With PET-MAD-S 1.6 (machine-learned potential), we obtain for AlGa2In3N6 (space group P3m1, #156) a cell volume (Z = 1) of 159.1 Å³.
Calculations on GaAsSe3 (space group Cmc21) with rev-vdW-DF2 yield a cell volume of 460.2 Å³, a number of atoms in the cell of 20 and a volume per atom of 23.01 Å³.
Calculations on In2BP2As (space group Cm) with HSE06 yield a cell volume of 249.8 Å³ and a number of formula units Z of 2.
Calculations on K2Si2O5 (space group Cc, #9) with r2SCAN0 yield a cell volume (Z = 12) of 1638 Å³.
Calculations on PbO (space group R3m, #160) with optB86b-vdW yield a cell volume (hexagonal axes) of 110.3 Å³, a number of formula units Z of 3 and a volume per atom of 18.39 Å³.
Calculations on MoTiCrN3 (space group P3m1, #156) with MACE-MPA-0 (machine-learned potential) yield a cell volume (6 atoms) of 56.43 Å³.
Calculations on Zn2Cd3STe4 (space group Cm) with PBEsol (remark: doubtful: it relaxed to a cell whose proportions differ from the given one's by over 8%) yield a cell volume (20 atoms) of 588.7 Å³ and a volume per atom of 29.43 Å³.
Calculations on fluorite-type In2Au with PET-OMAD-S (machine-learned potential) yield a cell volume of 279.6 Å³, a number of atoms in the cell of 12 and a volume per atom of 23.30 Å³.
With r2SCAN, we obtain for Cr3Al2Fe3O12 (space group R3, #146) a cell volume (hexagonal axes) of 571.2 Å³ and a number of formula units Z of 3.
With PET-OMAD-S (machine-learned potential), we obtain for MgZnAg6 (space group P4/mmm, #123) a cell volume of 131.1 Å³, a number of formula units Z of 1 and a volume per atom of 16.39 Å³.
With MACE-MPA-0 (machine-learned potential), we obtain for Sc2MgSiO6 (space group R-3, #148) a cell volume (hexagonal axes, Z = 3) of 306.0 Å³.
Calculations on Fe7BaO9 (space group Pmm2, #25) with PBE+U yield a cell volume (17 atoms) of 206.0 Å³.